DFT results

| compound | symmetry | functional | result |
|---|---|---|---|
| calcium cadmium tin oxide (CaCdSn₂O₆) | R3, rhombohedral | HSE | unit cell volume (hexagonal axes) 395.4 Å³; number of atoms in the cell 30 |
| Sc-Pd-Ag-Au compound Sc₂Pd₂AgAu | Amm2, orthorhombic | GGA-PBEsol | unit cell volume 205.5 Å³; number of formula units Z 2; volume per atom 17.12 Å³ |
| yttrium indium oxide (Y₃InO) | P6₃/mmc, hexagonal | r²SCAN | unit cell volume (10 atoms) 224.1 Å³ |
| Al3 Ni1 Pd1 Pt1 Zr3 | P6̄, hexagonal | MACE-MPA-0 (machine-learned potential) | unit cell volume (9 atoms) 155.6 Å³ |
| Ge4 Se1 Sn1 Te4 | Cm, monoclinic | revTPSS | unit cell volume 537.8 Å³; number of formula units Z 2; volume per atom 26.89 Å³ |
| C1 In2 S1 | P4̄m2, tetragonal | PET-OMAD-S+D3(BJ) (machine-learned potential) | unit cell volume 80.09 Å³; number of atoms in the cell 4; volume per atom 20.02 Å³ |
| K1 Sb1 Sn3 Te5 | R3m, rhombohedral | r2SCAN+rVV10 | unit cell volume (hexagonal axes) 999.0 Å³; number of formula units Z 3 |
| Cd3 Cl3 Sb1 | Pm, monoclinic | PET-OMat-S (machine-learned potential) | unit cell volume 257.8 Å³; number of atoms in the cell 7; volume per atom 36.82 Å³ |